compound, space group, system, measured, method, result
CsNpTe₂, P6₃/mmc, -, -, r2SCAN+rVV10, modulus of the Np atomic spin moment with SO coupling 3.72 μ_B; total spin magnetization with SOC 3.88 μB per formula unit
V2WP3, Pmc21, -, -, r²SCAN, electronic DOS at the Fermi energy 0.43 per eV per atom
BiFeO3, Pm, -, "BiFeO3 (perovskite): saturation moment per atom = 0.01 μB (in a saturating field, 5 K, weak ferromagnetism of canted antiferromagnet, epitaxial film, SQUID magnetometry)", r2SCAN+U, magnetic moment per atom 0.0 μ_B/atom
CoAuSb2, P-3m1, -, -, r²SCAN, Vzz(Co) 3.05 ×10²¹ V/m²; Co-site field-gradient asymmetry parameter 0.00; Co NQCC (absolute value) 30.9 MHz; highest NQR transition frequency for Co 6.63 MHz; Vzz(Sb) 10.6 ×10²¹ V/m²; Sb-site field-gradient asymmetry parameter 0.00
KV2O4(SeO3), Pnma, -, -, r2SCAN+U, 2p orbital population per O atom (occupied states) 4.8; occupied O 2p band center relative to the valence band maximum -3.63 eV
Sb₂Se₂Te, R3m, "chlorine on the selenium site (6-fold site), 1 in 14", -, PET-OMat-S+D3(BJ) (machine-learned potential), ΔE_sub -0.7 eV
Ni(NO₃)₂ (nickel dinitrate), I4₁/a, -, -, r2SCAN+U+rVV10, crystal density 2.61 g cm⁻³; ΔE vs. competing phases 66 meV atom⁻¹
Zn3Al2Se6, R3, -, -, r²SCAN, "root mean square atomic displacement (Zn, ∥ c, 298 K) 0.119 angstrom; rms vibrational amplitude of zinc in a direction perpendicular to c at 298 K 0.116 angstrom; root mean square atomic displacement (Al, ∥ c, 298 K) 0.100 angstrom; rms vibrational amplitude of aluminum in a direction perpendicular to c at 298 K 0.104 angstrom; root mean square atomic displacement (Se, ∥ c, 298 K) 0.101 angstrom; rms vibrational amplitude of selenium in a direction perpendicular to c at 298 K 0.103 angstrom"